We ran r2SCAN on Ca3Au9Sb2 [Immm] and found that its mean Bader charge (Ca) is 1.50 e, its mean Bader charge (Au) is -0.57 e and its mean Bader charge (Sb) is 0.30 e.
We ran r2SCAN+rVV10 on a (100)-oriented monoclinic NO₂ surface [P2₁/m] and found that its surface energy is 0.14 J/m².
When orthorhombic BaCaDy₄O₈ [Pmc2₁] is calculated with PBE0 (remark: 4f moments left out), the magnetic moment is 0.00 μB per atom.
We ran r2SCAN on Zn8GaAl6 [P-3] and found that its unscreened plasma energy of free electrons is 7.09 eV, its least unscreened plasma energy over polarisations is 7.04 eV, its lowest plasmon is 13.94 eV, its plasmonic quality −ε1/ε2 at 633 nm is 1.7, its sunlight absorbed by an opaque piece is 13 % and its daylight through a 10 nm film is 9 %.
When monoclinic C₁₁H₁₁NO₂ [P2₁] is calculated with r2SCAN+rVV10, the field gradient Vzz (N) is -4.68 ×10²¹ V/m², the field gradient's asymmetry (N) is 0.20, the quadrupole coupling size (N) is 2.31 MHz and the highest NQR line (N) is 1.85 MHz.
When monoclinic Pb₂AuBr₆ [P2₁/c] is calculated with r2SCAN+rVV10, the sizes of spin moments (with spin-orbit coupling, Au) is 0.37 μB.
When a (010)-oriented orthorhombic CsAgF₄ surface [Cmc2₁] is calculated with r2SCAN, the surface semilocal ionisation energy is 8.00 eV and the surface semilocal electron affinity is 5.64 eV.
We ran HSE06 + SOC on holes in monoclinic K₂MoO₄ [C2/m] and found that its highest power factor over relaxation time (300 K) is 5.5 ×10¹⁰ W/(m K² s), its highest power factor over relaxation time (600 K) is 8.3 ×10¹⁰ W/(m K² s) and its highest power factor over relaxation time (900 K) is 9.7 ×10¹⁰ W/(m K² s).
When hexagonal YMn₃Cu₂ [P6/mmm] is calculated with r2SCAN, the shear modulus is 44 GPa and the Young's modulus is 113 GPa.
We ran r2SCAN+rVV10 on trigonal NbVCSe₂ [P3m1] and found that its plasma frequency is 2.41 eV, its rms Fermi velocity is 4.16 ×10⁵ m/s, its resistivity times mean free path is 36.9 ×10⁻¹⁶ Ω m², its lowest plasma frequency is 0.66 eV, its highest plasma frequency is 2.91 eV and its resistivity times mean free path along best axis is 25.3 ×10⁻¹⁶ Ω m².
When Cu at an interstitial site (Cuᵢ) in a-Zn₀.₂Sn₀.₂O₀.₆ (averaged over sites) is calculated with HSE06 (remark: this method missed its lab check; a learned potential made the glass), the vertical level above valence band (charge +3 to +2) is 1.43 eV, the vertical level below conduction band (charge +3 to +2) is 1.07 eV, the vertical level above valence band (charge +1 to +2) is 0.60 eV and the vertical level below conduction band (charge +1 to +2) is 1.90 eV.
When Y2C3N6 [C2/m] (-1.2% biaxial strain in the (001) plane) is calculated with PBEsol, the static dielectric constant is 11.1.
When Y2MnN3 [Immm] is calculated with r2SCAN shifted to the HSE06 gap, the refractive index at 589 nm (along a) is 3.55, the refractive index at 589 nm (along b) is 3.61 and the refractive index at 589 nm (along c) is 2.62.
When rhombohedral Ba₄Ir₃TaO₁₂ [R3̄m] (300 K) is calculated with r2SCAN, the lattice thermal conductivity within one 100 nm grain (a) is 3.2 W/(m K), the lattice thermal conductivity within one 100 nm grain (b) is 3.2 W/(m K) and the lattice thermal conductivity within one 100 nm grain (c) is 4.2 W/(m K).
When C16H6AuCuF10N2 [P1] is calculated with r2SCAN+rVV10, the energy above hull is 397 meV/atom, the cohesive energy is 5.02 eV/atom, the density is 2.78 g/cm³ and the formation energy with spin-orbit coupling is -0.472 eV/atom.
When α-Zn₂V₂O₇ (sheared by +0.75% between the [010] and [100] axes) is calculated with PBEsol, the energy relative to the unstrained cell is 0.055 meV/atom and the shear stress is 0.178 GPa.